Computed values

intermetallic Zr₄W (I4/m, No. 87) by DFT-r2SCAN -> cell volume V 216.3 Å³, number of formula units Z 2
Ga₂SSe (P6̄m2, No. 187) by PBE+D3(BJ) -> volume of the unit cell 185.0 Å³, number of formula units Z 2
YIn₂GaP₄ (yttrium indium gallium phosphide) (Pmm2, No. 25) by DFT-PBE -> cell volume 167.8 Å³, number of formula units Z 1
hexagonal B₂Nb by DFT (LDA) -> unit-cell volume (3 atoms) 26.88 Å³
Tl₃VS₄ (thallium vanadium sulfide) (I4̄3m, No. 217) by DFT-r2SCAN -> volume of the unit cell 437.3 Å³, number of formula units Z 2
Ni4Au2Si7 (C2/m) by DFT-r2SCAN -> cell volume (Z = 2) 357.8 Å³, volume per atom 13.76 Å³
La₆P₅S (C2/m, No. 12) by MACE-MPA-0 (machine-learned potential) -> unit cell volume 658.2 Å³, number of formula units Z 2
Li₃Ni₃Ge₂ (lithium nickel germanide) (P4̄m2, No. 115) by DFT-r2SCAN -> unit cell volume (8 atoms) 92.32 Å³
LiZnAs (lithium zinc arsenide) (Cmc2₁, No. 36) by DFT-HSE06 -> cell volume (Z = 4) 201.9 Å³
In2BAs3 (P3m1) by PET-OMAD-S (machine-learned potential) -> unit-cell volume (Z = 1) 139.3 Å³
Lu₂Ir₅B₄ (lutetium iridium boride) (Fmmm, No. 69) by DFT-PBEsol -> volume of the unit cell 585.2 Å³, number of formula units Z 4
Li3SmBi2 (P-3m1) by DFT-r2SCAN -> unit-cell volume 139.5 Å³, number of atoms in the cell 6
β-GeS2 (P21/c) by BEEF-vdW -> cell volume (Z = 16) 1399 Å³, volume per atom 29.14 Å³
Ba₂ZnO₃ (barium zinc oxide) (P3̄m1, No. 164) by DFT (LDA) -> volume of the conventional unit cell (Z = 1) 96.00 Å³
intermetallic ZrNiPdGa (F4̄3m, No. 216) by DFT-r2SCAN -> cell volume V 244.6 Å³, number of atoms in the cell 16
MoN₂O₂Sc₂ (P6̄m2, No. 187) by MACE-MPA-0 (machine-learned potential) -> cell volume V (Z = 1) 88.29 Å³, volume per atom 12.61 Å³
Mn₇O₁₂Si (I4₁/acd, No. 142) by DFT-r2SCAN -> unit cell volume 1667 Å³, number of atoms in the cell 160, volume per atom 10.42 Å³
intermetallic TaW₄Mo (Cmm2, No. 35) by DFT-PBEsol -> unit cell volume (12 atoms) 190.8 Å³, volume per atom 15.90 Å³
intermetallic MoW₃Rh₈ (Cm, No. 8) by DFT-PBEsol -> conventional cell volume 337.2 Å³, number of formula units Z 2, volume per atom 14.05 Å³
V₃C₂ (vanadium carbide) (Cmcm, No. 63) by DFT-r2SCAN -> unit-cell volume 194.0 Å³, number of formula units Z 4
PbSi (I4̄m2, No. 119) by PET-OMat-S (machine-learned potential) -> conventional cell volume (4 atoms) 98.13 Å³, volume per atom 24.53 Å³
intermetallic Nb₃W₄Mo (I4/mmm, No. 139) by SOGGA -> volume of the unit cell (Z = 4) 515.4 Å³, volume per atom 16.11 Å³
Y₂CuAgO₄ (yttrium copper silver oxide) (P6̄m2, No. 187) by DFT-r2SCAN -> unit cell volume (Z = 1) 127.3 Å³, volume per atom 15.92 Å³
Cd6S2SeTe3 (Cm) by DFT-PBEsol -> conventional cell volume (Z = 2) 715.3 Å³
intermetallic PdNi₈ (I4/mmm, No. 139) by vdW-DF2 -> conventional cell volume 223.4 Å³, number of atoms in the cell 18
Mo₄GaAlC₂ (molybdenum gallium aluminum carbide) (P6̄m2, No. 187) by DFT-r2SCAN -> unit-cell volume (8 atoms) 105.8 Å³
intermetallic Au₃Hg₇ (C2/m, No. 12) by DFT-r2SCAN -> conventional cell volume (20 atoms) 469.2 Å³
CoNiGe2Si2 (R-3m) by MS-PBEl -> cell volume V (hexagonal axes) 248.2 Å³, number of formula units Z 3
intermetallic Hf₄Fe (I4/m, No. 87) by PET-OMat-S (machine-learned potential) -> conventional cell volume 196.1 Å³, number of formula units Z 2
AlCuP₄Si₂ (I4̄2m, No. 121) by DFT-r2SCAN -> unit cell volume (16 atoms) 295.2 Å³
intermetallic Sc₄Zr₃TiIn₄ (C2/m, No. 12) by DFT-PBEsol -> unit cell volume 513.3 Å³, number of formula units Z 2
CuRhS₂ (copper rhodium sulfide) (P3̄m1, No. 164) by DFT-r2SCAN -> unit cell volume 60.28 Å³, number of formula units Z 1, volume per atom 15.07 Å³